When Cs₂NaGaF₆ (I4̄) is calculated with DFT (r2SCAN), the cell volume (Z = 2) is 368.6 Å³ and the volume per atom is 18.43 Å³. We ran SevenNet-0 (machine-learned potential) on Ga₂GeSiO₇ (Cm) and found that its cell volume V is 253.3 Å³ and its number of formula units Z is 2. We ran hybrid DFT (HSE06) on Ag₄InSn (Amm2) and found that its cell volume is 235.3 Å³ and its number of atoms in the cell is 12. When SrReSi (P4/nmm) is calculated with N12, the unit-cell volume (Z = 2) is 135.3 Å³ and the volume per atom is 22.55 Å³. We ran r2SCAN+U on La2CuPdO6 (P21/c) and found that its volume of the unit cell (Z = 2) is 248.2 Å³. When ordered Hg₀.₅Cd₀.₅Se (I4̄2d) is calculated with r2SCAN+rVV10, the unit cell volume (16 atoms) is 459.0 Å³. We ran PET-OMat-S (machine-learned potential) on BaHfS₃ (P6₃/mmc) and found that its cell volume is 257.7 Å³ and its number of atoms in the cell is 10. When Mn₃Co₆Ga₂Ge (P3̄m1) is calculated with MACE-MPA-0 (machine-learned potential), the unit-cell volume is 141.8 Å³ and the number of formula units Z is 1. We ran DFT (r2SCAN) on IrSi (P21/c) and found that its volume of the unit cell is 110.3 Å³ and its number of atoms in the cell is 8. We ran DFT-PBEsol on GaAl₃As₃Sb (R3m) and found that its conventional cell volume (hexagonal axes) is 582.9 Å³, its number of formula units Z is 3 and its volume per atom is 24.29 Å³. When CsAuS (Cmcm) is calculated with MACE-MPA-0 (machine-learned potential) (remark: doubtful: it relaxed to a cell whose proportions differ from the given one's by over 8%), the cell volume is 432.7 Å³ and the number of formula units Z is 4. We ran DFT (r2SCAN) on antiperovskite Li₃HSe and found that its unit-cell volume (Z = 1) is 60.90 Å³. We ran DFT (r2SCAN) on ordered Sn₀.₅Si₀.₁₂₅Ge₀.₃₇₅ (P3m1) and found that its cell volume V is 226.5 Å³ and its number of atoms in the cell is 8. When Sr₂La₂O₂S₃ (C2/m) is calculated with DFT-PBEsol, the volume of the conventional unit cell is 441.1 Å³ and the number of formula units Z is 2. We ran DFT (r2SCAN) on Zn4SnSiO8 (F-43m) and found that its unit cell volume (56 atoms) is 595.1 Å³ and its volume per atom is 10.63 Å³. We ran DFT-PBEsol on Au₂AgZn (P4/mmm) and found that its cell volume (4 atoms) is 64.20 Å³. When GaPH3Cl (Cm) is calculated with r2SCAN+D4, the cell volume (12 atoms) is 203.4 Å³ and the volume per atom is 16.95 Å³. We ran DFT (r2SCAN) on ReMn2Rh3 (P4/mmm) and found that its volume of the conventional unit cell is 83.40 Å³, its number of formula units Z is 1 and its volume per atom is 13.90 Å³. We ran PET-OMAD-S (machine-learned potential) on Nb₄C₃Si MAX phase and found that its unit cell volume (Z = 2) is 197.6 Å³ and its volume per atom is 12.35 Å³. When YScCu (I4mm) is calculated with DFT-PBEsol, the unit cell volume is 128.9 Å³ and the number of formula units Z is 2. We ran DFT (r2SCAN) on W₂N₃ (P6₃/mmc) and found that its volume of the unit cell is 115.3 Å³ and its number of formula units Z is 2. We ran BLYP on KTlPbI4 (Cm) and found that its volume of the unit cell is 733.8 Å³ and its number of formula units Z is 2. When Hf5Fe4Cu (P4/mmm) is calculated with PET-OMat-S (machine-learned potential), the cell volume V is 157.1 Å³ and the number of formula units Z is 1. We ran r2SCAN+rVV10 on CuInGeSe₄ (I4̄) and found that its cell volume is 341.2 Å³ and its number of formula units Z is 2. When YB₆ (Pm3̄m) is calculated with DFT-PBEsol, the volume of the conventional unit cell is 67.77 Å³ and the number of atoms in the cell is 7. When VSe₂ (P3̄m1) is calculated with PBE+D3(BJ), the unit-cell volume (3 atoms) is 56.27 Å³ and the volume per atom is 18.76 Å³. We ran DFT (r2SCAN) on YCuPO (P4/nmm) and found that its volume of the unit cell is 122.2 Å³ and its number of atoms in the cell is 8. We ran DFT (r2SCAN) on Nd2TeS2 (P-3m1) and found that its unit-cell volume (5 atoms) is 145.8 Å³. We ran HSEsol on ordered Cs₀.₅Na₀.₅Sb (C222₁) and found that its unit cell volume is 639.4 Å³ and its number of atoms in the cell is 16. When ScGa(CN₂)₃ (P6̄c2) is calculated with DFT (r2SCAN), the unit cell volume is 271.5 Å³ and the number of atoms in the cell is 22. We ran DFT (r2SCAN) on Ba2CaWN4 (Fddd) and found that its cell volume V (128 atoms) is 2337 Å³. When Hf₃ZrO₈ (R3̄m) is calculated with DFT-PBEsol, the volume of the conventional unit cell (hexagonal axes) is 382.2 Å³, the number of formula units Z is 3 and the volume per atom is 10.62 Å³.